DFT results

Q: What does r²SCAN+rVV10 give for AgCl4Tc (space group P-1, triclinic)?
A: The in-plane m_e* is 10 mₑ, the electron effective mass for density of states calculations is 12 mₑ, the N_C (300 K) is 1e+21 cm⁻³, the energy separation to the next conduction band of the same spin is 0.00 eV, the effective mass of holes is 6.3 mₑ and the in-plane hole effective mass is 5.4 mₑ.